First-principles data

ordered CuIn0.5Al0.5S2 [I-4] by DFT (r2SCAN) -> energy above hull 5 meV/atom, cohesive energy 4.00 eV/atom, density 4.18 g/cm³
Ti2TaP [Cmcm] by DFT (r2SCAN) -> elastic constant (C11) 294 GPa, elastic constant (C12) 97.0 GPa, elastic constant (C13) 142 GPa, elastic constant (C22) 330 GPa, elastic constant (C23) 125 GPa, elastic constant (C33) 286 GPa
SrLa3Mn3CrO12 [R3] by r2SCAN+U -> mean electron effective mass 1.10 m_e
Y3AlC3 [Pmma] by r2SCAN + SOC (remark: The undoped crystal's own electrons and holes change the coefficient by 10 μV/K or more up to 10²¹ per cm³ at 300 K, up to 10²¹ at 600 K and up to 10²¹ at 900 K, and the second set's often at heavier doping and lower temperature too. Those values, of which some even have their sign reversed, hang on the overlap, and on giving electrons and holes the same relaxation time. r2SCAN can close a real gap. HSE06 gives these bands no gap) -> undoped conductivity over relaxation time (a, 300 K) 260 ×10¹⁸ per Ω m s, undoped conductivity over relaxation time (a, 600 K) 250 ×10¹⁸ per Ω m s, undoped conductivity over relaxation time (a, 900 K) 250 ×10¹⁸ per Ω m s, undoped conductivity over relaxation time (b, 300 K) 290 ×10¹⁸ per Ω m s, undoped conductivity over relaxation time (b, 600 K) 290 ×10¹⁸ per Ω m s, undoped conductivity over relaxation time (b, 900 K) 280 ×10¹⁸ per Ω m s
Ba2Sb2O2Se3 [C2/m] by r2SCAN+rVV10 -> hole mass (at 10° from the normal to the bc plane) 0.29 m_e, hole mass (along b) 0.62 m_e, hole mass (at 10° from c) 1.6 m_e
cubic CaS(100)/tetragonal LaOF(100), lattice match 3 by r2SCAN+rVV10 -> work of separation 1.07 J/m², shortest distance across 2.43 Å, interface dipole 1.70 eV
IrIn5 [I4/mcm] by DFT (r2SCAN) -> states at the Fermi level 0.39 per eV per atom
Cu2Sn3 [R-3c] by DFT (r2SCAN) -> mean Bader basin volume (Cu) 15.4 Å³, mean Bader basin volume (Sn) 24.8 Å³
WVSTe3 [P3m1], alternating spin-up and spin-down (0001) planes by r2SCAN+rVV10 -> volume 23.8 Å³/atom
Ba3MoO6 [R-3] by DFT (r2SCAN) -> field gradient Vzz (Ba) 5.99 ×10²¹ V/m², field gradient's asymmetry (Ba) 0.77, quadrupole coupling size (Ba) 34.2 MHz, highest NQR line (Ba) 18.7 MHz
HfNi6Sn [P4/mmm] by DFT (r2SCAN) -> resistivity times mean free path along worst axis 34.1 ×10⁻¹⁶ Ω m²
Ta4Cr [I4/m] by HSEsol -> density of states within about 0.2 eV of the Fermi level 0.770 states/eV per atom
YNiGa2Al2 [Cmcm] by DFT (r2SCAN) -> electrons per atom (filled shells, Y 4d) 2.3, band centre from the Fermi level (filled shells, Y 4d) -2.59 eV, electrons per atom (filled shells, Ni 3d) 8.9, band centre from the Fermi level (filled shells, Ni 3d) -2.58 eV, electrons per atom (filled shells, Ga 4s) 1.1, band centre from the Fermi level (filled shells, Ga 4s) -6.21 eV
Pt2CuLi [Fm-3m] by hybrid DFT (HSE06) -> lowest optical phonon at the zone centre (negative if imaginary) 120.2 cm⁻¹
alpha-cadmium(II) chromate, for T = 600 K by DFT (r2SCAN) -> lattice thermal conductivity (a) 2.5 W/(m K), lattice thermal conductivity (b) 1.4 W/(m K), lattice thermal conductivity (c) 1.6 W/(m K)
ordered Cd0.4Zn0.6O [Imm2] by SOGGA -> formation energy -1.22 eV/atom
Pd6AgZn [P4/mmm] by DFT (r2SCAN) (remark: metallic, and in good metals electrons carry most of the heat) -> bulk over shear modulus 4.22, longitudinal sound speed 4.40 km/s, transverse sound speed 1.87 km/s, mean sound speed 2.11 km/s, Debye temperature 255 K, minimum lattice thermal conductivity 0.74 W/(m K)
Na2CdSnS4 [I-4] by r2SCAN+rVV10 -> bulk modulus 27 GPa
NaLi4NBr2 [R-3m], neutral vacancy on the Li sublattice (6-fold site), 32-atom supercell by SCAN -> net spin moment of the cell 1 μB, largest spin moment on one atom 0.352 μB
CrNi5Pd2 [I4/mmm] by DFT (r2SCAN) -> states at the Fermi level 1.02 per eV per atom
21R-carborundum [R3m], Al-for-Si substitution, 3a position with (x, y, z) = (0, 0, 0.24) by r2SCAN with HSE06 band edges (remark: further charges may be stable) -> transition level above valence band (0/-1) 0.53 eV, transition level below conduction band (0/-1) 2.20 eV; vs experiment: SiC (4H, P63mc): defect level above the valence band = 220 meV (for Al, acceptor, average level); SiC (6H, P63mc): defect level above the valence band = 0.28 eV (for Al, acceptor, one of three split levels, electroluminescence)
NiAs-type SnCu by rev-vdW-DF2 -> lowest optical phonon at the zone centre (negative if imaginary) 109.5 cm⁻¹
Cd2Se7O16 [P1] by hybrid DFT (HSE06) -> calculated band gap 4.53 eV
H3OBr [R3m], isolated sheet, 2 ML by rVV10 -> cleavage energy 0.26 J/m2